We ran r²SCAN+rVV10 on Al1 La3 S6 Se1 Zn1 (P2_1, monoclinic) and found that its theoretical VBM–CBM gap is 2.54 eV.
We ran r2SCAN meta-GGA on Ti1 V1 (P4/nmm, tetragonal) and found that its R(450 nm) is 47 %, its R(550 nm) is 49 %, its R(633 nm) is 48 % and its R(650 nm) is 48 %.
When the (010) surface of Au3F8 (P21/c) (ending in F over Au, from the bulk band edges) is calculated with r²SCAN+rVV10, the VBM depth below vacuum is 8.40 eV.
We ran HSE06 hybrid DFT on Cu1 Pb1 S3 Y1 (Pnma, orthorhombic) and found that its theoretical VBM–CBM gap is 2.53 eV.
We ran r²SCAN+rVV10 on As2 Ga1 In2 Li1 Se2 (P-4m2, tetragonal) and found that its theoretical minimum direct band gap is 0.90 eV.
When Au1 In1 Zr1 (F-43m, cubic) is calculated with r2SCAN meta-GGA (remark: signs depend on the cell's orientation), the piezoelectric tensor component e14 is 0.25 C/m2.
When Ca1 Ge2 La1 Pd1 (C2/m, monoclinic) is calculated with r2SCAN meta-GGA, the elastic stiffness constant C46 is 0.8 GPa.
When Ba1 Cd1 S2 (Pnma, orthorhombic) is calculated with r²SCAN+rVV10, the G-modulus is 23.2 GPa, the Young modulus is 59.8 GPa, the Poisson's ratio (μ) is 0.29, the mass density is 4.95 g/cm3, the B is 46.5 GPa and the universal elastic anisotropy index is 0.54.